Simulation summary

At the r2SCAN+U level, the (001) facet of Ni1 O10 Te2 V2 (P-1) (top layer O, then O and V, from the bulk band edges) shows a valence band maximum below the vacuum level of 6.53 eV.
According to rev-vdW-DF2, In5 Sb1 Te9 (P31m) has a theoretical energy band gap of 0.00 eV.
At the r²SCAN level, LiPuO2(PO4) (P-1) shows a magnetic moment per atom of 0.22 μB/atom.
According to r2SCAN with spin–orbit coupling, conduction electrons in Ga1 Ge1 N1 Sr2 (P2₁/m) (remark: The undoped crystal's own electrons and holes change the coefficient by 10 μV/K or more up to 10¹⁸ per cm³ at 300 K, up to 10²⁰ at 600 K and up to 10²⁰ at 900 K, and the second set's often at heavier doping and lower temperature too. Those values, of which some even have their sign reversed, hang on the gap, and on giving electrons and holes the same relaxation time. r2SCAN usually makes a gap too narrow. HSE06 gives these bands a gap of 0.50 eV) has a thermoelectric power at 900 K and a carrier density of 1e+18 cm⁻³ of 102 μV/K, a thermoelectric power at 900 K and a carrier density of 1e+19 cm⁻³ of 70 μV/K, a thermoelectric power at 900 K and a carrier density of 1e+20 cm⁻³ of -160 μV/K and a thermoelectric power at 900 K and a carrier density of 1e+21 cm⁻³ of -99 μV/K.
According to r²SCAN, Cu1 Ge4 Ir1 (I4/mcm) has an average volume per atom of 15.9 Å³ per atom.
At the HSE level, Cu2 Ti1 (Cmcm) shows an average volume per atom of 13.3 Å³ per atom.
At the r²SCAN level, Ru1 W3 (Pm-3n) shows a bare intraband plasma frequency ħω_p of 4.34 eV, a lowest plasmon energy of 11.72 eV, a localized surface plasmon resonance quality factor −ε1/ε2 at 633 nm of 0.04, a solar-weighted absorptance of an optically thick sample of 32 %, a light transmittance τv of a 10 nm layer of 12 % and a ⟨ε2^inter⟩ (800–2500 nm) of 75.
According to r²SCAN, a configurationally random alloy of Nb₀.₅Cr₀.₅B₂ (P6/mmm) has a ΔH_mix of 22.2 meV atom⁻¹, a ΔH_mix/[x(1 − x)] of 0.266 eV per shared site, a ρ_calc of 5.99 g/cm^3 and a unit-cell volume increase over the Vegard value of 2.1 %.
At the r²SCAN level, Ca7Ga3N2 (Cmmm) shows a N_3d(EF) of Ca in states/(eV·Ca atom) of 0.31, a N_4s(EF) of Ga in states/(eV·Ga atom) of 0.020, a N_4p(EF) of Ga in states/(eV·Ga atom) of 0.96 and a N_2p(EF) of N in states/(eV·N atom) of 0.085.
At the r²SCAN level, YTiTaO₆ (yttrium titanium tantalum oxide) (P2₁/c) shows a static εr of 21.7. As measured, YTiTaO6 (Pbcn) has a static permittivity of 22.1 (ceramic, microwave frequency).
According to HSE06 with spin–orbit coupling, Mo1 S1 Se3 W1 (P-6m2) has an undoped Seebeck coefficient at 600 K in the density-of-states scattering model of -171 μV/K and an undoped Seebeck coefficient at 900 K in the density-of-states scattering model of -208 μV/K.
According to r²SCAN, Hf1 In2 Sc5 (Pbam) has a density of electronic states at εF of 0.69 per eV per atom.
According to r²SCAN, Au2 Ba1 Ca4 (P2₁/m) has an average Bader charge of Ba of 0.96 e, an average Bader charge of Ca of 1.07 e and an average Bader charge of Au of -2.62 e.
According to HSE06 with spin–orbit coupling, free holes in As4 Be1 Ge2 Zn1 (I-42m) has a largest ratio of power factor to scattering time at room temperature of 7.6 ×10¹⁰ W/(m K² s), a largest ratio of power factor to scattering time at 600 K of 28 ×10¹⁰ W/(m K² s) and a largest ratio of power factor to scattering time at 900 K of 57 ×10¹⁰ W/(m K² s).
According to r2SCAN+rVV10, Cs1 F2 I1 Sn1 (Pm) has a closest Sn–F contact distance of 2.01 Å, a closest Cs–F contact distance of 2.85 Å and a closest Sn–I contact distance of 2.98 Å.
At the r²SCAN level, Co1 Pt3 (Imm2) shows an abs(m_spin) on Co (SOC) of 2.28 μ_B, an abs(m_spin) on Pt (SOC) of 0.33 μ_B and a total spin mag. moment incl. SO coupling of 3.14 μB per formula unit.